Computed values

crystal; space group; functional; site-resolved magnetic moment (Ce) [μB]; site-resolved magnetic moment (Fe) [μB]; site-resolved magnetic moment (Ge) [μB]
CeFe2Ge2; I4/mmm; DFT-r2SCAN; 0.77; 2.83; -0.05